Calculated properties

- Li2Nb2Rh2TlIn in P-4m2: r²SCAN+rVV10 total magnetic moment per atom 0.0 μB/atom
- pyrochlore Tc2Dy2O7: r²SCAN (remark: without LO-TO splitting) ω_max(Γ) 747 cm-1
- Ru3HfC in Pm-3m, No. 221: r²SCAN shear modulus G 175 GPa, Young's modulus 436 GPa
- Sn2Ni2TaY in Pmn21, No. 31: r²SCAN average QTAIM charge of Y 1.61 e, average QTAIM charge of Ta 1.22 e, average QTAIM charge of Ni -1.05 e, average QTAIM charge of Sn -0.37 e
- RbSb2S4 in P-1, No. 2: r²SCAN+rVV10 ΔE_hull 0.0 meV atom⁻¹, atomization energy per atom 3.31 eV/atom, mass density 4.03 g/cm³, SOC-corrected formation energy -0.624 eV/atom
- CuC3NH4I in P-1, sheet, 2 layers: rVV10 energy of cleavage 0.3 J m-2
- TaSc4C4 in C2/m, No. 12: r²SCAN V/N 14 A^3/atom
- K3Mo2O7Br in P63/mmc: r²SCAN electron mass m* in the basal (ab) plane 22 m₀, c-axis electron effective mass 2.5 m₀
- ZnAl2SnN4 in Pm, Pm order with 62% unlike pairs: GW (G0W0@HSE06) theoretical band-gap energy 2.1 eV
- Y2LaCaSe4 in P2/m, No. 10: r²SCAN+rVV10 volume-normalised absorption cross-section of a small spherical particle in water over 400–700 nm 31 μm²/μm³, volume-normalised absorption cross-section of a small spherical particle in water over 700–1350 nm 21 μm²/μm³
- PtRuTi in Amm2, No. 38: r²SCAN theoretical band-gap energy 0.0 eV
- Ga2CoTa in P4/mmm, No. 123: r²SCAN average QTAIM charge of Ta 0.54 e, average QTAIM charge of Co -0.36 e, average QTAIM charge of Ga -0.09 e
- MoAl2O6 in P42/mnm, No. 136, niobium atom occupying a molybdenum lattice site (Nb_Mo): r²SCAN with HSE06 band edges (remark: further charges may be stable) acceptor level (0/−1) above Ev 0.41 eV, acceptor level (0/−1) below Ec 1.79 eV
- Au2Rh2Ti3 in I4/mmm, No. 139: r²SCAN V/N 16 A^3/atom
- VTlCs2Se4 in I-42m, No. 121, lead atom occupying a thallium lattice site (Pb_Tl), 1 out of 4: HSE06 theoretical energy of the lowest unoccupied state relative to the highest occupied state 1.020 eV, net spin magnetisation per cell 1 μB, largest local magnetic moment (spin contribution) 0.866 μB
- AuNdSb in P63/mmc, No. 194: r²SCAN interband part of Im ε(ω) at a photon energy of 0.5 eV 15, interband part of Im ε(ω) at a photon energy of 0.75 eV 15, interband part of Im ε(ω) at a photon energy of 1 eV 32, interband part of Im ε(ω) at a photon energy of 1.25 eV 25, interband part of Im ε(ω) at a photon energy of 1.5 eV 24, interband part of Im ε(ω) at a photon energy of 2 eV 22